Simulation summary

With DFT (r2SCAN), we obtain for Ca11MgGa8Al3Si12AsN36 in P1 a total spin moment of 0.00 μB per formula unit.
With DFT (r2SCAN), we obtain for Bi4GeTe7 in P-3m1 a total spin moment of 0.00 μB per formula unit.
Calculations on LaCu2Si2 in I4/mmm with DFT (r2SCAN) yield a total spin moment of 0.00 μB per formula unit.
With DFT (r2SCAN), we obtain for tetragonal magnesium cobalt hydride a total spin moment of 0.00 μB per formula unit.
With r2SCAN+D4, we obtain for Bi2GeTe4 in R-3m a total spin moment of 0.00 μB per formula unit.
With vdW-DF-cx+SOC, we obtain for U3Fe2NiAl3 in P-62m (remark: another spin order may be lower) a total spin moment of 2.64 μB per formula unit.
With DFT (r2SCAN), we obtain for La2InGa2 in P4/mbm a total spin moment of 0.00 μB per formula unit.
With DFT (r2SCAN), we obtain for Ba2ZnAs2 in Ibam a total spin moment of 0.00 μB per formula unit.
With PBEsol+SOC, we obtain for Mn2CoSi3 in Cmmm (remark: not the ground state) a total spin moment of 3.95 μB per formula unit.
Calculations on Be3PdTe4 in P42/mmc with r2SCAN+rVV10 yield a total spin moment of 0.00 μB per formula unit.
With DFT (r2SCAN), we obtain for La6Ni6P17 in I-43m a total spin moment of 0.00 μB per formula unit.
With DFT (r2SCAN), we obtain for SrCu6As4 in P-6m2 a total spin moment of 0.00 μB per formula unit.
With r2SCAN+U, we obtain for CoV(PO4)2 in P21/m a total spin moment of 0.00 μB per formula unit.
With r2SCAN+U, we obtain for KCr(SO4)2 in P-3 (remark: the magnetic order is undecided) a total spin moment of 3.0 μB per formula unit.
With r2SCAN+U, we obtain for SrCu10O6 in C2 a total spin moment of 0.00 μB per formula unit.
With r2SCAN+U+rVV10, we obtain for sodium hexachloromolybdate(III) in P-31c (remark: the magnetic order is undecided) a total spin moment of 3.0 μB per formula unit.
With HISS, we obtain for SrMn2P2 in P-3m1 (remark: doubtful: it relaxed to a cell whose proportions differ from the given one's by over 8%; other calculations of this phase find no net moment) a total spin moment of 10.0 μB per formula unit.
Calculations on CaCo2O6 in P-31m with DFT (LDA) yield a total spin moment of 4.00 μB per formula unit.
With DFT (r2SCAN), we obtain for NaLi2CuF6 in R3 a total spin moment of 2.0 μB per formula unit.
With DFT (r2SCAN), we obtain for Co2RuInN in P4/mmm a total spin moment of 0.17 μB per formula unit.
Calculations on Sr3Mn2As3H in P-62m with DFT (r2SCAN) yield a total spin moment of 0.00 μB per formula unit.
With hybrid DFT (HSE06), we obtain for LaMn2Sb2 in P-3m1 a total spin moment of 0.00 μB per formula unit.
With WC, we obtain for Sc4IrAu in P4/mmm (remark: doubtful: a missing or small moment may come from starting with too little spin, or none) a total spin moment of 0.00 μB per formula unit.
With r2SCAN+rVV10, we obtain for HfSiF8 in Pnma a total spin moment of 0.00 μB per formula unit.
With r2SCAN+rVV10, we obtain for LiBa2Pd in R3m (remark: the magnetic order is undecided) a total spin moment of 0.2 μB per formula unit.
Calculations on AgGaSn2Bi4 in Cm with r2SCAN+rVV10 yield a total spin moment of 0.00 μB per formula unit.
Calculations on Na3Os2O7 in I4/mmm with DFT (r2SCAN) yield a total spin moment of 0.00 μB per formula unit.
Calculations on Mo4AlS8 in F-43m with hybrid DFT (HSE06) yield a total spin moment of 0.98 μB per formula unit.
With vdW-DF2, we obtain for MnFeSi2 in P21 a total spin moment of 0.93 μB per formula unit.
With DFT (r2SCAN), we obtain for HfCo8 in I4/mmm a total spin moment of 12.54 μB per formula unit.
Calculations on TaCN3 in R-3c with DFT (r2SCAN) yield a total spin moment of 0.00 μB per formula unit.
Calculations on Na2TlBi3 in P-3m1 with r2SCAN+rVV10 yield a total spin moment of 0.00 μB per formula unit.